First-principles data

| Compound | Space group | Method | Result |
|---|---|---|---|
| YBiHfO<sub>5</sub> | P2<sub>1</sub>/c, no. 14 | r2SCAN+rVV10 | unit-cell volume (Z = 4) 449.9 Å³ |
| Sr6Co3ScO12 | P1 | r2SCAN+U | unit-cell volume (22 atoms) 282.7 Å³; volume per atom 12.85 Å³ |
| BaSrAl<sub>4</sub>O<sub>8</sub> | Imm2, no. 44 | r²SCAN | unit-cell volume (28 atoms) 387.0 Å³ |
| SrSO<sub>2</sub> | Aea2, no. 41 | MS1 | unit-cell volume 269.7 Å³; number of atoms in the cell 16 |